Calculated properties

r2SCAN gives Sr3Pd2Al3 in Pnma a first-neighbor distance r(Pd–Al) of 2.56 Å, a first-neighbor distance r(Sr–Al) of 3.13 Å and a first-neighbor distance r(Sr–Pd) of 3.16 Å.
r2SCAN predicts that a (0 1 0)-oriented YNiZn3 surface in P21/m (t_film = 8.0 Å) has a work function φ of 3.7 eV.